Computed values

Within hybrid DFT (HSE06), VAl2GaO6 [R3] is found to have a calculated band gap of 3.3 eV.
ZnBe3Te3S [Ima2] was studied in hybrid DFT (HSE06), where its energy relative to the R3m order equals 4.011 meV/atom.
Within DFT (r2SCAN), In6Ni [P4/mmm] (remark: elastically unstable) is found to have an elastic constant (C11) of 88.0 GPa, an elastic constant (C12) of 41.0 GPa, an elastic constant (C13) of 36.2 GPa, an elastic constant (C33) of 71.7 GPa, an elastic constant (C44) of -9.8 GPa and an elastic constant (C66) of 23.7 GPa.
Within HSE06 + spin-orbit coupling, conduction electrons in ZrSrGeO5 [C2/c] is found to have a Seebeck coefficient at 300 K (doping 1e+18 per cm³) of -409 μV/K, a Seebeck coefficient at 300 K (doping 1e+19 per cm³) of -218 μV/K and a Seebeck coefficient at 300 K (doping 1e+20 per cm³) of -72 μV/K.
GaAg2CaF8 [P2/m] was studied in DFT (r2SCAN), where its Curie Weiss temperature equals 325 K.
tetragonal HfH2(101) deposited on hexagonal Cr2AlC(10-10) was studied in r2SCAN+rVV10, where its work of separation equals 1.86 J/m², its shortest distance across equals 1.71 Å and its contact potential equals -0.70 eV.
MgCa4Sr15 [P4/mmm] was studied in DFT (r2SCAN), where its hydrostatic bulk modulus equals 12.9 GPa.
Cs4IrS4 [C2/m] was studied in r2SCAN+D3(BJ) (remark: not the ground state), where its net magnetic moment equals 0.3 μB per atom.
Within DFT (r2SCAN), InZnAgZr [Pmmm] is found to have a unscreened plasma energy of free electrons of 4.70 eV, a least unscreened plasma energy over polarisations of 4.39 eV, a lowest plasmon of 12.89 eV, a sunlight absorbed by an opaque piece of 47 %, a daylight through a 10 nm film of 34 % and a width of hyperbolic range of 0.00 eV.
tetradymite Bi2Te2S was studied in HSE06 + spin-orbit coupling, where its electron mass in the lightest direction equals 0.077 m_e, its electron mass in the heaviest direction equals 0.72 m_e, its electron density of states mass equals 0.14 m_e, its effective density of conduction states at 300 K equals 1.4e+18 per cm³, its hole mass equals 0.34 m_e and its hole mass in the lightest direction equals 0.28 m_e.
Within r2SCAN+rVV10, amorphous germanium-sulfur (22 at.% Ge and 78 at.% S) (remark: a learned potential made the glass) is found to have a harmonic heat capacity (100 K) of 0.304 J/(g K), a harmonic heat capacity (150 K) of 0.401 J/(g K), a harmonic heat capacity (200 K) of 0.465 J/(g K), a harmonic heat capacity (250 K) of 0.505 J/(g K), a harmonic heat capacity (300 K) of 0.532 J/(g K) and a harmonic heat capacity (400 K) of 0.562 J/(g K).
Ni2MnO5B [Pbam] was studied in r2SCAN+U, where its electron mass (along c) equals 1.2 m_e and its electron mass (along a) equals 5.5 m_e.
Rb2HgAuI6 [C2/m] was studied in r2SCAN+rVV10, where its field gradient Vzz (Rb) equals -1.08 ×10²¹ V/m², its field gradient's asymmetry (Rb) equals 0.25, its quadrupole coupling size (Rb) equals 3.48 MHz and its highest NQR line (Rb) equals 1.76 MHz.
Within mTASK, PbSnGe2 [P3m1] is found to have a density of states within about 0.4 eV of the Fermi level of 0.061 states/eV per atom.
B11 AuTi [P4/nmm] was studied in BLYP (remark: doubtful: it includes the strain energy of another functional's geometry), where its formation energy equals -0.4 eV per atom.
Within r2SCAN+rVV10, Tl2GeSe3 [P-1] is found to have an electron mass (at 5° from [01−1]) of 0.37 m_e, an electron mass (at 19° from the normal to the bc plane) of 0.64 m_e and an electron mass (at 6° from [1−1−1]) of 0.89 m_e.
Cu4Se3 [Fd-3m] was studied in DFT (r2SCAN), where its interband ε2 (0.5 eV) equals 56, its interband ε2 (0.75 eV) equals 57, its interband ε2 (1 eV) equals 33, its interband ε2 (1.25 eV) equals 10, its interband ε2 (1.5 eV) equals 1.4 and its interband ε2 (2 eV) equals 0.93.
Within r2SCAN+rVV10 with HSE06 band edges, fluorite CaF2(111) deposited on wurtzite-stannite Cu2MgSiSe4(010) is found to have a valence offset (film less substrate) of -4.54 eV and a conduction offset (film less substrate) of 2.84 eV.
Within DFT (r2SCAN), InAgGeS4 [I-4] is found to have a mean Bader charge (Ag) of 0.42 e, a mean Bader charge (In) of 1.34 e, a mean Bader charge (Ge) of 1.42 e and a mean Bader charge (S) of -0.79 e.
GdY3V4O16 [C222] was studied in DFT (r2SCAN), where its electrons per atom (filled shells, Gd 5d) equals 1.1, its band centre from the valence band top (filled shells, Gd 5d) equals -2.56 eV, its electrons per atom (filled shells, Gd 4f) equals 7.1, its band centre from the valence band top (filled shells, Gd 4f) equals -1.85 eV, its electrons per atom (filled shells, Y 4d) equals 1.1 and its band centre from the valence band top (filled shells, Y 4d) equals -2.55 eV.
Y5RhIn4 [P4/mmm] was studied in DFT (r2SCAN), where its electrons per atom (filled shells, Y 4d) equals 2.1, its band centre from the Fermi level (filled shells, Y 4d) equals -2.05 eV, its electrons per atom (filled shells, Rh 4d) equals 8.4, its band centre from the Fermi level (filled shells, Rh 4d) equals -2.50 eV, its electrons per atom (filled shells, In 5s) equals 1.2 and its band centre from the Fermi level (filled shells, In 5s) equals -5.82 eV.
Within DFT (r2SCAN), VCrS3 [P21/m] is found to have a mean electron effective mass of 1.30 electron masses.
Within PBEsol with Hubbard-I f levels, HfTb3S6 [Pnnm] is found to have a calculated gap in the Hubbard-I limit, where it is zero or a 4f level sets it of 0.00 eV.
Within DFT (r2SCAN), Nb migration by the vacancy mechanism in ZrN [Fm-3m] (rock-salt, on Zr's site, paired with a vacancy of Zr) is found to have a migration barrier (in all three dimensions) of 4.23 eV and a top of the highest hop in which the guest moves of 4.23 eV.
Within r2SCAN+D3(BJ), C12H16Cl2AuN4O2 [P-1] ((001) plane strained biaxially by +1.6%) is found to have a volume of 10 Å³ per atom.
Within r2SCAN with HSE06's shift, amorphous In60Ga40 oxide (remark: a learned potential made the glass) is found to have a refractive index at 633 nm of 2.058.
Within r2SCAN+rVV10, Sr6BiP2I3 [C2/m] is found to have a mean Bader charge (Sr) of 1.44 e, a mean Bader charge (Bi) of -1.93 e, a mean Bader charge (P) of -2.06 e and a mean Bader charge (I) of -0.87 e.
Within DFT (r2SCAN), PdRh8 (100) [I4/mmm] is found to have a surface energy of 2.5 J/m².
RhZnF7 [Imma] was studied in DFT (r2SCAN), where its net magnetic moment equals 0.0 μB per atom.
Al2PtCo [P4/mmm] was studied in DFT (r2SCAN), where its states at Fermi level with spin-orbit coupling equals 0.28 per eV per atom and its cohesive energy with spin-orbit coupling equals 5.01 eV/atom.
Within r2SCAN+rVV10, NbS8P2 [Cmce] (300 K) is found to have a median speed (heat carriers along the worst direction) of 1.0 km/s and a median lifetime (heat carriers along the worst direction) of 12 ps.
Pnma La2TiO5(001) on P-3m1 CaCd2As2(0001) was studied in r2SCAN+rVV10 with HSE06 band edges, where its valence offset (film less substrate) equals -3.17 eV and its conduction offset (film less substrate) equals 1.02 eV.